At the r²SCAN+rVV10 level, Sr₄Bi₂O (I4mm) shows an electrons per atom (filled shells, Bi 6s) of 1.8, a band centre from the valence band top (filled shells, Bi 6s) of -9.78 eV, an electrons per atom (filled shells, Bi 6p) of 4.9, a band centre from the valence band top (filled shells, Bi 6p) of -1.22 eV, an electrons per atom (filled shells, O 2p) of 5.4 and a band centre from the valence band top (filled shells, O 2p) of -3.25 eV.

According to r²SCAN+rVV10, CsK₂BS₃ (Pmmn) has an electrons per atom (filled shells, Cs 5p) of 6.0, a band centre from the valence band top (filled shells, Cs 5p) of -8.37 eV, an electrons per atom (filled shells, K 3p) of 6.0, a band centre from the valence band top (filled shells, K 3p) of -13.48 eV, an electrons per atom (filled shells, B 2p) of 2.3 and an electrons per atom (filled shells, S 3p) of 4.9.

At the r²SCAN+U level, Ag₂CuAlO₄ (P2/m) shows an electrons per atom (filled shells, O 2p) of 5.1 and a band centre from the valence band top (filled shells, O 2p) of -3.77 eV.

According to r²SCAN+U+rVV10, Ni₅(TeO₃)₄Cl₂ (C2/c) has an electrons per atom (filled shells, Ni 3d) of 8.2, a band centre from the valence band top (filled shells, Ni 3d) of -2.72 eV, an electrons per atom (filled shells, Te 5s) of 1.3, a band centre from the valence band top (filled shells, Te 5s) of -8.40 eV, an electrons per atom (filled shells, Te 5p) of 1.9 and a band centre from the valence band top (filled shells, Te 5p) of -4.36 eV.